DFT results

Q: What does r2SCAN meta-GGA give for Mo2ReAl (Fm-3m)?
A: The cell volume per atom is 15 Å³/atom.